Computed values

| crystal | space group | case | functional | remark | result | experimental value |
|---|---|---|---|---|---|---|
| monoclinic SnZrGe2O7 | C2 | - | HSE06 | - | lowest optical-branch frequency at the BZ center (negative for an imaginary mode) -37.30 cm⁻¹ | - |
| rhombohedral Ni6Sb | R-3m | - | r²SCAN | - | interband imaginary permittivity ε″ at 3 eV 9.2; interband imaginary permittivity ε″ at 5 eV 7.3 | - |
| monoclinic Na5Fe2(CO3)2(PO4)2 | Pm | - | HSE06 | - | magnitude of the largest Fe magnetic moment within atomic spheres 4.03 μB | - |
| wolframite-type MgWO4 | P2/c | - | LAK | doubtful: it includes the strain energy of another functional's geometry | ΔEf -2.74 eV atom⁻¹ | formation enthalpy -345.2 kcal/mol, or -2.495 eV/atom (298 K) |
| cubic ScPtRhIn | F-43m | - | MACE-MPA-0 (machine-learned potential) | - | ΔEf -0.87 eV atom⁻¹ | - |
| zero-dimensional perovskite Cs4PbBr6 | R-3c | - | r²SCAN+rVV10 shifted to the HSE06 gap | - | zero-frequency electronic refractive index 1.79; clamped-ion dielectric permittivity ε(∞) 3.22; refractive index at 589 nm 1.84; long-wavelength refractive-index anisotropy 0.010; optical birefringence at 589 nm 0.010; Vd 23 | - |
| orthorhombic Cu3ZnAl2 | Imma | neutral antisite Zn on the Cu sublattice (14-fold site), relative to the pure elements, supercell of 24 atoms | SevenNet-l3i5 (machine-learned potential) | doubtful: it relaxed to a cell whose proportions differ from the given one's by over 8% | formation enthalpy 0.25 eV | - |
| cubic LiZrPt2 | Fm-3m | - | r²SCAN | - | net spin moment 0.00 μB/atom | - |
| orthorhombic HfGa | Pnma | - | PBEsol | - | elastic shear modulus 83 GPa; tensile modulus 207 GPa | - |
| C-type AlP3O9 | - | - | r²SCAN | - | energy separation between the two highest valence bands 0.00 eV | - |
| C14 Laves phase CsNa2 | - | - | r²SCAN | - | ωp (E ∥ a) 2.8 eV; plasma energy along the c axis 2.7 eV | - |
| trigonal Sn6SiC | P3m1 | +0.75% (0001) biaxial strain | BEEF-vdW | - | volume 30.3 Å³/atom | - |
| hexagonal YAuIn | P-62m | - | r²SCAN | - | ratio of absorption cross-section to particle volume for a small sphere suspended in water at wavelengths of 400 to 700 nm 15 μm²/μm³; ratio of absorption cross-section to particle volume for a small sphere suspended in water at wavelengths of 700 to 1350 nm 3.7 μm²/μm³ | - |
| CsCl-type EuCd | - | - | r²SCAN | - | DOS at EF 0.72 per eV per atom | - |
| Mo2WAl | P4/mmm | - | r²SCAN | - | volume 15.5 Å³/atom | - |
| monoclinic CuF2(110) slab | - | terminated by a half-occupied layer of F over a half-occupied layer of Cu, a half-occupied layer of F and Cu | r²SCAN | - | mean of the two principal surface stresses (tension positive) -0.2 N/m | - |
| hexagonal La3MgAlS7 | P6_3 | electron trapped by its own lattice distortion | r²SCAN | no self-trapped carrier was found | self-trapping energy 0.00 eV | - |
| tetragonal KGaZrCl6 | P4_2nm | - | r²SCAN+rVV10 | - | formation energy relative to the convex hull 79 meV per atom; cohesive energy of the solid 3.87 eV atom⁻¹; theoretical density 2.45 g/cm3 | - |
| tetragonal AgMg2InTe4 | I-42m | - | HSE06 | - | calculated smallest direct gap 2.03 eV; bandgap calculated with spin–orbit coupling (SOC) 1.77 eV; theoretical density 4.77 g/cm3; energy above the convex hull of competing phases 5 meV per atom | - |
| orthorhombic Au2O(TeO3)2 | Pba2 | - | r²SCAN+rVV10 | - | electric field gradient Vzz at Te -46.1 ×10²¹ V/m²; asymmetry parameter of the electric field gradient at Te 0.14 | - |
| YCuS2 | P-421m | - | r²SCAN | - | r2SCAN band gap without spin-orbit coupling 1.46 eV | - |
| orthorhombic Ti3MoAu | Cmcm | - | r²SCAN | - | width of the hyperbolic frequency range 0.00 eV; mean imaginary dielectric constant ε₂ due to interband transitions at wavelengths of 800 to 2500 nm 55 | - |
| a-Si0.4N0.4O0.2 | - | Pd replacing Si, site-averaged | HSE06 | this method missed its lab check in oxides; a learned potential made the glass; only 3 of 6 sites gave a value | vertical charge transition level above the VBM, charge -1 to 0 0.24 eV; unrelaxed charge transition level, energy below E_CBM, -1 → 0 in the -1 geometry 4.64 eV | - |
| monoclinic CoPtS4 | P2/m | - | r²SCAN+rVV10 | - | M_tot (monolayer) 1 μB per formula unit; monolayer thickness t (top to bottom atomic plane) 2.54 Å; bulk interlayer spacing 4.75 Å; closest atomic contact between neighboring layers 3.03 Å | - |